DFT-r2SCAN predicts that LaGd2Mg3CdIn2 [Amm2, #38] has a plasma frequency of 1.81 eV, an RMS Fermi velocity of 2.79 ×10⁵ m/s, a bulk resistivity × electron mean free path of 45.3 ×10⁻¹⁶ Ω m², a minimum plasma frequency of 1.14 eV, a ħω_p (max) of 2.66 eV and a ρλ along the most favorable axis of 22.8 ×10⁻¹⁶ Ω m².
DFT-r2SCAN predicts that TiTa2Ir3 [Cmmm, #65] has a plasma frequency of 5.57 eV, an RMS Fermi velocity of 5.28 ×10⁵ m/s, a bulk resistivity × electron mean free path of 9.26 ×10⁻¹⁶ Ω m², a minimum plasma frequency of 4.29 eV, a ħω_p (max) of 6.15 eV and a ρλ along the most favorable axis of 7.65 ×10⁻¹⁶ Ω m².
r2SCAN+rVV10 gives ordered La2Ge0.5Si0.5Se [Imma, #74] a plasma frequency of 0.81 eV, an RMS Fermi velocity of 2.28 ×10⁵ m/s and a bulk resistivity × electron mean free path of 195 ×10⁻¹⁶ Ω m².
DFT-r2SCAN gives YNi4Pt8 [I4/mmm] a plasma frequency of 3.99 eV, an RMS Fermi velocity of 3.14 ×10⁵ m/s, a bulk resistivity × electron mean free path of 12.2 ×10⁻¹⁶ Ω m², a minimum plasma frequency of 3.74 eV, a ħω_p (max) of 4.45 eV and a ρλ along the most favorable axis of 9.47 ×10⁻¹⁶ Ω m².
DFT-r2SCAN predicts that Sc4CuAl12 [Im-3m, #229] has a plasma frequency of 3.46 eV, an RMS Fermi velocity of 4.97 ×10⁵ m/s and a bulk resistivity × electron mean free path of 22.1 ×10⁻¹⁶ Ω m².
DFT-r2SCAN predicts that LaMnGa3 [I-4m2, #119] has a plasma frequency of 3.63 eV, an RMS Fermi velocity of 5.24 ×10⁵ m/s, a bulk resistivity × electron mean free path of 21.4 ×10⁻¹⁶ Ω m², a minimum plasma frequency of 3.46 eV, a ħω_p (max) of 3.71 eV and a ρλ along the most favorable axis of 20.0 ×10⁻¹⁶ Ω m².
DFT-r2SCAN predicts that Ni7Al12 [P-1, #2] has a plasma frequency of 3.93 eV, an RMS Fermi velocity of 5.51 ×10⁵ m/s, a bulk resistivity × electron mean free path of 19.6 ×10⁻¹⁶ Ω m², a minimum plasma frequency of 3.41 eV, a ħω_p (max) of 4.42 eV and a ρλ along the most favorable axis of 16.3 ×10⁻¹⁶ Ω m².
r2SCAN+U gives La3Ti2O7 [Fmmm] a plasma frequency of 2.40 eV, an RMS Fermi velocity of 3.91 ×10⁵ m/s, a bulk resistivity × electron mean free path of 34.3 ×10⁻¹⁶ Ω m², a minimum plasma frequency of 0.54 eV, a ħω_p (max) of 3.22 eV and a ρλ along the most favorable axis of 20.3 ×10⁻¹⁶ Ω m².
r2SCAN+rVV10 predicts that Y2Ag3SnTe6 [C2/m, #12] has a plasma frequency of 1.86 eV, an RMS Fermi velocity of 4.48 ×10⁵ m/s, a bulk resistivity × electron mean free path of 67.8 ×10⁻¹⁶ Ω m², a minimum plasma frequency of 1.27 eV, a ħω_p (max) of 2.13 eV and a ρλ along the most favorable axis of 53.5 ×10⁻¹⁶ Ω m².
DFT-r2SCAN gives LaOs2Si2 [I4/mmm] a plasma frequency of 4.23 eV, an RMS Fermi velocity of 5.49 ×10⁵ m/s, a bulk resistivity × electron mean free path of 16.2 ×10⁻¹⁶ Ω m², a minimum plasma frequency of 3.42 eV, a ħω_p (max) of 5.49 eV and a ρλ along the most favorable axis of 9.98 ×10⁻¹⁶ Ω m².
r2SCAN+rVV10 gives Ca3SbP [Pmma, #51] a plasma frequency of 0.33 eV, an RMS Fermi velocity of 2.44 ×10⁵ m/s, a minimum plasma frequency of 0.18 eV, a ħω_p (max) of 0.39 eV and a ρλ along the most favorable axis of 943 ×10⁻¹⁶ Ω m².
DFT-r2SCAN predicts that LaRhGe [P21/c, #14] has a plasma frequency of 1.97 eV, an RMS Fermi velocity of 3.45 ×10⁵ m/s, a bulk resistivity × electron mean free path of 46.5 ×10⁻¹⁶ Ω m², a minimum plasma frequency of 1.70 eV, a ħω_p (max) of 2.39 eV and a ρλ along the most favorable axis of 33.4 ×10⁻¹⁶ Ω m².
DFT-r2SCAN gives Hf3NbZn4 [P4/mmm, #123] a plasma frequency of 1.80 eV, an RMS Fermi velocity of 3.12 ×10⁵ m/s, a bulk resistivity × electron mean free path of 51.8 ×10⁻¹⁶ Ω m², a minimum plasma frequency of 1.70 eV, a ħω_p (max) of 1.97 eV and a ρλ along the most favorable axis of 47.0 ×10⁻¹⁶ Ω m².
DFT-r2SCAN predicts that PtCu5Al2 [Pbam] has a plasma frequency of 6.02 eV, an RMS Fermi velocity of 7.33 ×10⁵ m/s, a bulk resistivity × electron mean free path of 10.6 ×10⁻¹⁶ Ω m², a minimum plasma frequency of 5.69 eV, a ħω_p (max) of 6.26 eV and a ρλ along the most favorable axis of 10.1 ×10⁻¹⁶ Ω m².
DFT-r2SCAN gives Hf5Sn3 [P63/mcm, #193] a plasma frequency of 2.60 eV, an RMS Fermi velocity of 3.63 ×10⁵ m/s, a bulk resistivity × electron mean free path of 27.6 ×10⁻¹⁶ Ω m², a minimum plasma frequency of 2.19 eV, a ħω_p (max) of 3.28 eV and a ρλ along the most favorable axis of 18.6 ×10⁻¹⁶ Ω m².
DFT-r2SCAN gives Ca3Rh2Ga9 [Immm, #71] a plasma frequency of 3.45 eV, an RMS Fermi velocity of 4.30 ×10⁵ m/s, a bulk resistivity × electron mean free path of 19.5 ×10⁻¹⁶ Ω m², a minimum plasma frequency of 2.70 eV, a ħω_p (max) of 3.90 eV and a ρλ along the most favorable axis of 15.8 ×10⁻¹⁶ Ω m².